r2SCAN+rVV10 gives ThCuTlTe3 [Cmcm] a unit cell volume of 762.7 Å³ and a number of atoms in the cell of 24.

r²SCAN gives Al3NiCo2 [P-3m1] a unit cell volume (Z = 1) of 69.48 Å³.

GGA-PBEsol predicts that ScTaO4 (scandium tantalate) [P-4m2] has a unit cell volume (Z = 1) of 62.06 Å³ and a volume per atom of 10.34 Å³.

SOGGA11 gives RuPdAs [P4/nmm] a unit cell volume of 96.35 Å³ and a number of atoms in the cell of 6.

GGA-PBE predicts that Cd2PbSSe2 [P-3m1] has a unit cell volume (Z = 1) of 147.4 Å³.

MACE-MPA-0 (machine-learned potential) gives C40 NbSi2 [P6222] a unit cell volume of 132.1 Å³ and a number of formula units Z of 3.

r2SCAN+rVV10 gives Y4Te7 [C2/m] a unit cell volume of 740.3 Å³ and a number of atoms in the cell of 22.

r2SCAN+D3(BJ)-ATM gives ScIn2GaN4 [Pmm2] a unit cell volume of 91.83 Å³ and a number of formula units Z of 1.

GFN1-xTB (tight binding) gives alpha-tin a unit cell volume of 275.5 Å³, a number of atoms in the cell of 8 and a volume per atom of 34.44 Å³.

r²SCAN predicts that AuPt5 [P4/mmm] has a unit cell volume (Z = 1) of 93.84 Å³ and a volume per atom of 15.64 Å³.

r2SCAN+D3(BJ) gives rock-salt SrO [Fm-3m] a unit cell volume (Z = 4) of 136.6 Å³.

r2SCAN+D3(BJ) gives LiAsO2 (lithium metaarsenite) [P4/nmm] a unit cell volume of 87.11 Å³, a number of atoms in the cell of 8 and a volume per atom of 10.89 Å³.

HSE predicts that Au2Zr8InMg [I4/mmm] has a unit cell volume of 527.4 Å³ and a number of formula units Z of 2.

GGA-PBEsol predicts that pyrite-type iron ditelluride has a unit cell volume (Z = 4) of 235.8 Å³ and a volume per atom of 19.65 Å³.

MACE-MPA-0 (machine-learned potential) predicts that Au [R-3m] has a unit cell volume (hexagonal axes) of 54.63 Å³ and a number of atoms in the cell of 3.

PET-OMAD-S (machine-learned potential) predicts that Ba2GeSe4 [P21/m] has a unit cell volume of 421.4 Å³ and a number of atoms in the cell of 14.